First-principles data

When the In5P2AsSb2 (1 0 0) surface (Imm2) (6.5 Å thick film) is calculated with DFT (PBEsol), the surface energy σ is 0.56 J m-2.

When SrPtIn (P-62m) is calculated with DFT (r2SCAN), the average partial charge on strontium by Bader partitioning is 1.36 e, the average partial charge on platinum by Bader partitioning is -1.53 e and the average partial charge on indium by Bader partitioning is 0.18 e.

When Te2SeSO8 (Cm) is calculated with PBEsol+D3(BJ), the calculated bandgap is 2.94 eV.

We ran the study of a defect (r²SCAN+rVV10, against HSE06's band edges) on interstitial Cl in BiSb3Te6 (R-3m) and found that its formation energy of the defect with the Fermi level at mid-gap, under growth conditions that favour it is 1.71 eV and its energy to form the interstitial from its elemental reservoir at a mid-gap Fermi level is 0.27 eV.

When BaZnGa2Ge (Imm2) is calculated with DFT (r2SCAN), the mean atoms-in-molecules (AIM) basin volume for Ba is 25.8 Å3, the mean atoms-in-molecules (AIM) basin volume for Zn is 18.2 Å3, the mean atoms-in-molecules (AIM) basin volume for Ga is 20.5 Å3 and the mean atoms-in-molecules (AIM) basin volume for Ge is 25.1 Å3.

When CaPtZnSi2 (I-4m2) is calculated with DFT (r2SCAN), the average partial charge on calcium by Bader partitioning is 1.39 e, the average partial charge on platinum by Bader partitioning is -1.45 e, the average partial charge on zinc by Bader partitioning is 0.23 e and the average partial charge on silicon by Bader partitioning is -0.09 e.

We ran DFT (r2SCAN) on NpB2C (R-3m) and found that its DOS at E_F is 0.33 per eV per atom.

We ran DFT (r2SCAN) on MnPd5Sn (P4/mmm) and found that its DOS at E_F is 0.41 per eV per atom.

When HfTiWSn (P4mm) is calculated with hybrid DFT (HSE06), the softest optical mode frequency at q = 0 (negative if unstable) is 122.8 cm-1.

When Zr2CoNi9 (P4/mmm) is calculated with r²SCAN + spin-orbit coupling, the magnetocrystalline anisotropy constant is 0.46 MJ/m³, the magnetocrystalline anisotropy energy is 0.21 meV per magnetic atom, the anisotropy field is 3.4 T, the magnetic hardness parameter κ is 2.21, the upper limit of the energy product is 24 kJ/m³ and the spin magnetisation is 0.35 T.

When Nb4CuAl (I422) is calculated with hybrid DFT (HSE06), the bulk modulus is 178 GPa.

We ran r²SCAN+rVV10 on Ag3TaSe4 (P-43m) and found that its modulus of rigidity (G) is 9 GPa and its E is 25 GPa.